DFT results

Formula	Symmetry	Theory	Result
LiZn4P3	R-3m	r2SCAN	unit-cell volume (hexagonal axes) 416.4 Å³; number of formula units Z 3
rubidium copper trichloride	P2₁/c, No. 14	r2SCAN+rVV10	unit-cell volume 500.0 Å³; number of atoms in the cell 20
ordered In₀.₅Ga₀.₅As	Cmmm, No. 65	r2SCAN	unit-cell volume (48 atoms) 1288 Å³
NpCu4Al8	I4/mmm	PBEsol	unit-cell volume (26 atoms) 385.9 Å³; volume per atom 14.84 Å³
AgRb	Fm-3m, No. 225	r2SCAN+rVV10	unit-cell volume (8 atoms) 360.1 Å³
defect chalcopyrite cadmium gallium sulfide	-	r2SCANh	unit-cell volume 318.9 Å³; number of atoms in the cell 14; volume per atom 22.78 Å³
LISe	Pna2₁, No. 33	PBEsol	unit-cell volume 414.8 Å³; number of atoms in the cell 16; volume per atom 25.93 Å³
AlGa₂AgLa	Imm2, No. 44	r2SCAN	unit-cell volume (10 atoms) 206.7 Å³